Ni3Sb2S2 in I213 by r²SCAN → volume of the unit cell (28 atoms) 480.5 Å³
HfRuSn in F-43m by vdW-DF3-opt1 → unit cell volume 248.2 Å³, number of formula units Z 4